## CdCs<sub>2</sub>MgSe<sub>6</sub>Y<sub>2</sub> [Amm2]
r2SCAN results
volumetric mass density: 4.563 g/cm3
average nearest-neighbour interatomic distance: 2.813 Å
a: 11.17 Å
unit-cell edge length b: 4.266 Å
unit-cell edge length c: 16.09 Å
⟨d<sub>NN</sub>⟩ (Cd site, 4-fold coordination): 2.640 Å

## NiPd3Si4 [P21/m]
r2SCAN results
Ni–Si nearest-neighbor distance: 2.34 Å
Pd–Si nearest-neighbor distance: 2.37 Å

## UWB4 [Cmmm]
HSE06 results
remark: doubtful
V/N: 10.6 Å^3/atom

## tetragonal scheelite BiO<sub>4</sub>V, fluorine substitutional on oxygen (F<sub>O</sub>), in the growth that favours it most
r2SCAN with HSE06 band edges results
remark: further charges may be stable
defect formation energy of the +1 charge state for E<sub>F</sub> at the valence band edge: -1.80 eV
defect formation energy of the 0 charge state for E<sub>F</sub> at the valence band edge: 0.39 eV

## AuCrPd<sub>2</sub> [P4/mmm]
r2SCAN results
magnitude of the spin contribution to the chromium magnetic moment in the presence of SOC: 3.61 μB

## HfZrS6 [Pm]
r2SCAN+rVV10 results
elastic stiffness constant C<sub>11</sub>: 115 GPa
elastic stiffness constant C<sub>12</sub>: 24.7 GPa
elastic stiffness constant C<sub>13</sub>: 11.9 GPa
elastic stiffness constant C<sub>22</sub>: 163 GPa
elastic stiffness constant C<sub>23</sub>: 19.1 GPa
elastic stiffness constant C<sub>33</sub>: 53.2 GPa

## MgNb<sub>2</sub>O<sub>6</sub> [P2<sub>1</sub>/c]
r2SCAN results
phonon free energy at 50 K: 73 meV per atom
phonon free energy at 100 K: 72 meV per atom
phonon free energy at 200 K: 65 meV per atom
phonon free energy at 298 K: 51 meV per atom
phonon free energy at 600 K: -27 meV per atom
phonon free energy at 1000 K: -184 meV per atom

## AgMn<sub>2</sub>S<sub>4</sub> [Fd-3m]
r2SCAN+SOC results
m<sub>orb</sub>(Ag) for M ∥ a: 0.011 μB
m<sub>orb</sub>(Mn) for M ∥ a: -0.003 μB